{"formula": "Li2MgSi", "sg": "P-43m", "xc": "r2SCAN, quasi-harmonic to first order", "mean linear thermal expansion at 300 K by r2SCAN [10⁻⁶/K]": 25.75, "mean Grüneisen parameter at 300 K by r2SCAN": 1.55, "thermal pressure coefficient at 300 K by r2SCAN [MPa/K]": 3.45}